Formula; Symmetry; Theory; Wulff-averaged surface energy [J/m²]; Relative area of the most exposed facet family in the Wulff construction [%]; Wulff shape flatness; Equilibrium crystal shape (ECS) elongation; Degree of sphericity of the equilibrium crystal habit; ΔE_f (5 nm particle) [eV/atom]
Nd4CdS5F4; P4/nmm; DFT (PBEsol); 0.59; 49; 2.03; 1; 0.82; -2.583
Tb2HfN2S2; Cmce; DFT (r2SCAN); 0.66; 57; 2.57; 1; 0.76; -2.012
ScNbO4; P-421m; DFT (r2SCAN); 0.96; 62; 1; 1.68; 0.87; -3.232